{"formula": "Sr2Al2Si3", "sg": "C2/m", "xc": "r²SCAN", "volume [Å³ per atom]": 24.5}
{"formula": "CaCe(CO3)2F", "sg": "C2/c", "xc": "r²SCAN+U", "electron density-of-states effective mass [m_0]": 25, "N_c at room temperature [cm^-3]": 3.2e+21, "CB1–CB2 separation within the CBM spin channel [eV]": 0.00, "ΔE from CBM to opposite-spin CBM [eV]": 0.85, "hole DOS mass m_dh [m_0]": 25, "300 K effective density of valence-band states N_V [cm^-3]": 3.1e+21}
{"formula": "Rh2ZnSn", "sg": "Fm-3m", "xc": "r²SCAN", "Rh-4d N(E_F) per eV per Rh atom": 0.74, "Zn-3d N(E_F) per eV per Zn atom": 0.005, "Sn-5s N(E_F) per eV per Sn atom": 0.022, "Sn-5p N(E_F) per eV per Sn atom": 0.39}
{"formula": "NbVAu", "sg": "P-1", "xc": "r²SCAN", "remark": "metallic, and in good metals electrons carry most of the heat", "ratio of bulk modulus to shear modulus": 3.21, "speed of sound (longitudinal) [km/s]": 4.37, "transverse wave speed c_T [km/s]": 2.05, "Debye-averaged speed of sound [km/s]": 2.31, "Debye temperature [K]": 271, "κ_min [W/(m K)]": 0.73}
{"formula": "GaIn4As3P2", "sg": "R3m", "case": "at 3 GPa", "xc": "DFT-LDA", "theoretical E_gap [eV]": 0.00}
{"formula": "Nb5Hf", "sg": "C2/m", "case": "-1.5% uniaxial strain along [100], other dimensions held", "xc": "HSE12s+SOC", "theoretical E_gap [eV]": 0.00}
{"formula": "SrCaSi2", "sg": "Amm2", "xc": "r²SCAN", "formation enthalpy [eV atom⁻¹]": -0.56}
{"formula": "C11H12O2S2", "sg": "P2_1", "xc": "r²SCAN+rVV10 shifted to the HSE06 gap", "long-wavelength limit of the optical refractive index n_∞": 1.84, "ε_∞": 3.39, "real refractive index (589 nm)": 1.91, "Δn (long-wavelength limit)": 0.385, "double refraction for 589 nm light": 0.477, "Abbe no.": 15}
{"formula": "BaAuF6", "sg": "C2/m", "xc": "r²SCAN", "mean-field critical temperature [K]": 2.7, "Weiss temperature [K]": -0.94, "magnon energy bandwidth [meV]": 2.0}
{"formula": "Hf2Pd2GaSb", "sg": "I-42d", "xc": "r²SCAN", "rms vibrational amplitude of hafnium in the c direction at 298 K [angstrom]": 0.067, "rms vibrational amplitude of hafnium in a direction perpendicular to c at 298 K [angstrom]": 0.068, "rms vibrational amplitude of palladium in the c direction at 298 K [angstrom]": 0.070, "rms vibrational amplitude of palladium in a direction perpendicular to c at 298 K [angstrom]": 0.070, "rms vibrational amplitude of gallium in the c direction at 298 K [angstrom]": 0.074, "rms vibrational amplitude of gallium in a direction perpendicular to c at 298 K [angstrom]": 0.078}
{"formula": "MgSn", "sg": "Amm2", "xc": "r²SCAN", "mean atoms-in-molecules (AIM) basin volume for Mg [Å3]": 8.7, "mean atoms-in-molecules (AIM) basin volume for Sn [Å3]": 39.3}
{"formula": "Ta2CrRu", "sg": "P4/mmm", "xc": "SevenNet-0 (machine-learned potential)", "C44 [GPa]": 52.04, "Poisson's ratio (Voigt–Reuss–Hill average)": 0.408, "longitudinal sound speed in the polycrystalline material [km/s]": 4.838, "polycrystalline transverse sound velocity [km/s]": 1.908, "elastic Debye temperature θ_D [K]": 258.4}